Cu1 Mg1 Sr2 (space group Cmmm) by r²SCAN -> unit cell volume (8 atoms) 249.8 Å³
Ir3 Ni2 Ru1 (space group P3m1) by PBEsol -> conventional cell volume 77.67 Å³, number of formula units Z 1, volume per atom 12.95 Å³
Al1 Hf1 N2 Sc1 Zr3 (space group P3m1) by SevenNet-0 (machine-learned potential) -> unit cell volume 141.5 Å³, number of formula units Z 1
francium oxide (space group Pnma) by r2SCAN+rVV10 -> conventional cell volume (12 atoms) 400.2 Å³, volume per atom 33.35 Å³
XeC2O4F2 (space group C2/m) by r2SCAN+D3(BJ) -> cell volume 299.8 Å³, number of atoms in the cell 18
Al1 Mo2 N5 (space group P-1) by r²SCAN -> cell volume V (Z = 6) 600.5 Å³
VPtAl2 (space group P4/mmm) by r2SCAN+SOC -> unit-cell volume (Z = 1) 56.57 Å³, volume per atom 14.14 Å³
In1 O3 W1 (space group Pn-3) by r²SCAN -> conventional cell volume (Z = 12) 865.8 Å³
Al1 Pt3 Zn2 (space group Cmmm) by PBEsol -> unit-cell volume (12 atoms) 169.4 Å³
Co2TaSi3 (space group P-4m2) by PBEsol -> conventional cell volume 82.38 Å³, number of formula units Z 1, volume per atom 13.73 Å³
Li2 O2 Pd1 (space group Immm) by MACE-MPA-0 (machine-learned potential) -> volume of the unit cell (Z = 2) 108.4 Å³
Co3Pd (space group Pm-3m) by MACE-MPA-0 (machine-learned potential) -> cell volume (Z = 1) 48.63 Å³
Ba2Ni2Ge (space group R-3m) by r2SCAN+rVV10 -> cell volume V (hexagonal axes, 15 atoms) 409.5 Å³, volume per atom 27.30 Å³
Si8 Ta1 W3 (space group C2/m) by PBEsol -> cell volume V (Z = 2) 327.6 Å³
Co2 O35 Sc2 Sr15 Ti6 (space group P-1) by r²SCAN -> cell volume 776.4 Å³, number of formula units Z 1
Co1 In2 (space group Fddd) by HSE06 -> conventional cell volume 859.8 Å³, number of formula units Z 16
C1 Si5 Sn2 (space group Cmm2) by PET-OMat-S (machine-learned potential) -> unit-cell volume 331.8 Å³, number of atoms in the cell 16
Be1 P2 Sn1 (space group I-42d) by r²SCAN -> unit cell volume (16 atoms) 318.4 Å³, volume per atom 19.90 Å³
CuAu-ordered Ga₂SbAs by HSE06 -> volume of the conventional unit cell 103.5 Å³, number of formula units Z 1
Mn1 Zn4 Zr1 (space group F-43m) by r²SCAN -> unit-cell volume (Z = 4) 362.5 Å³
MgPdAu6 (space group I4/mmm) by HSE06 -> unit cell volume (Z = 2) 273.7 Å³, volume per atom 17.11 Å³
BaNiO2 (space group P3121) by r2SCAN+U -> unit cell volume 199.8 Å³, number of atoms in the cell 12, volume per atom 16.65 Å³
O12 Re2 Sr5 (space group R-3) by r²SCAN -> cell volume (hexagonal axes, 57 atoms) 816.2 Å³, volume per atom 14.32 Å³
C1 Ge1 Hf1 W1 (space group R3m) by PBEsol -> volume of the conventional unit cell (hexagonal axes, Z = 3) 172.1 Å³
CuAlTe2 (space group I-42d) by r2SCAN+rVV10 -> unit cell volume 432.5 Å³, number of atoms in the cell 16, volume per atom 27.03 Å³
L12 Pd₃Au by PBEsol -> volume of the unit cell 60.47 Å³, number of atoms in the cell 4
Sn1 Ti2 W1 (space group Cmcm) by MACE-MPA-0 (machine-learned potential) -> cell volume (Z = 4) 270.8 Å³
TaO(BO3) (space group Pmma) by HSE06 -> cell volume (Z = 2) 144.2 Å³
La2 Nb1 O8 Ta1 (space group P2) by PBEsol -> unit-cell volume (12 atoms) 162.2 Å³
Ba4Ag2SiSe (space group P4/mmm) by r²SCAN -> cell volume (8 atoms) 261.6 Å³
Ge1 Pb1 Se8 Sn2 (space group P2/m) by LDA -> volume of the unit cell (12 atoms) 276.2 Å³, volume per atom 23.02 Å³
Co3 Cu1 Ta1 Ti1 (space group R3m) by r²SCAN -> volume of the conventional unit cell (hexagonal axes) 222.5 Å³, number of atoms in the cell 18